Simulation summary

Fe2Co [I4/mmm] (at 12 GPa) was studied in DFT-r2SCAN, where its wavenumber of the lowest-lying optical phonon at the Brillouin zone centre (negative if imaginary) equals 268.6 cm⁻¹.